DFT results

r2SCAN gives half-Heusler NiDySb a mean on-site force constant Φii of Dy of 152 N/m, a mean on-site force constant Φii of Ni of 90 N/m and a mean on-site force constant Φii of Sb of 146 N/m. r2SCAN+rVV10 predicts that Sr5BaTe6 (No. 12) has a mean on-site force constant Φii of Ba of 71 N/m, a mean on-site force constant Φii of Sr of 60 N/m and a mean on-site force constant Φii of Te of 65 N/m. r2SCAN+rVV10 predicts that AlMnCu2Te4 (No. 121) has a mean on-site force constant Φii of Cu of 76 N/m, a mean on-site force constant Φii of Mn of 102 N/m, a mean on-site force constant Φii of Al of 126 N/m and a mean on-site force constant Φii of Te of 121 N/m. r2SCAN predicts that CsAuC2 (P4/mmm) has a mean on-site force constant Φii of Cs of 22 N/m, a mean on-site force constant Φii of Au of 219 N/m and a mean on-site force constant Φii of C of 582 N/m. r2SCAN+rVV10 gives SnCdAg2S4 (No. 6) a mean on-site force constant Φii of Ag of 49 N/m, a mean on-site force constant Φii of Cd of 105 N/m, a mean on-site force constant Φii of Sn of 195 N/m and a mean on-site force constant Φii of S of 122 N/m. r2SCAN gives Bi2PrO4Cl (No. 123) a mean on-site force constant Φii of Pr of 208 N/m, a mean on-site force constant Φii of Bi of 200 N/m, a mean on-site force constant Φii of O of 146 N/m and a mean on-site force constant Φii of Cl of 26 N/m. r2SCAN predicts that double perovskite tricalcium tungstate has a mean on-site force constant Φii of Ca of 137 N/m, a mean on-site force constant Φii of W of 603 N/m and a mean on-site force constant Φii of O of 201 N/m. r2SCAN predicts that Al3Li4Ge3O12Br (No. 218) has a mean on-site force constant Φii of Li of 52 N/m, a mean on-site force constant Φii of Al of 472 N/m, a mean on-site force constant Φii of Ge of 634 N/m, a mean on-site force constant Φii of O of 303 N/m and a mean on-site force constant Φii of Br of 28 N/m. r2SCAN+rVV10 predicts that IrSbS4 (No. 12) has a mean on-site force constant Φii of Ir of 349 N/m, a mean on-site force constant Φii of Sb of 222 N/m and a mean on-site force constant Φii of S of 162 N/m. r2SCAN+rVV10 gives ordered Bi2Te1.5Se1.5 (No. 8) a mean on-site force constant Φii of Bi of 80 N/m, a mean on-site force constant Φii of Te of 79 N/m and a mean on-site force constant Φii of Se of 63 N/m. r2SCAN+rVV10 gives C4H7ClN2Na2O4S (No. 74) a mean on-site force constant Φii of Cl of 56 N/m. r2SCAN predicts that ordered Hf0.5Zr0.5N (No. 194) has a mean on-site force constant Φii of Hf of 267 N/m, a mean on-site force constant Φii of Zr of 295 N/m and a mean on-site force constant Φii of N of 224 N/m. r2SCAN predicts that Cr3AlZn2S8 (No. 166) has a mean on-site force constant Φii of Zn of 105 N/m, a mean on-site force constant Φii of Al of 143 N/m, a mean on-site force constant Φii of Cr of 204 N/m and a mean on-site force constant Φii of S of 160 N/m. r2SCAN+U gives CoNiCa2Si4O12 (No. 5) a mean on-site force constant Φii of Ca of 130 N/m, a mean on-site force constant Φii of Ni of 197 N/m, a mean on-site force constant Φii of Co of 188 N/m, a mean on-site force constant Φii of Si of 727 N/m and a mean on-site force constant Φii of O of 319 N/m. r2SCAN gives gadolinium disilicate (Gd2Si2O7) (No. 12) a mean on-site force constant Φii of Gd of 238 N/m, a mean on-site force constant Φii of Si of 711 N/m and a mean on-site force constant Φii of O of 291 N/m. r2SCAN gives Ba3P6O6N8 (P-3) a mean on-site force constant Φii of Ba of 93 N/m, a mean on-site force constant Φii of P of 839 N/m, a mean on-site force constant Φii of O of 315 N/m and a mean on-site force constant Φii of N of 461 N/m.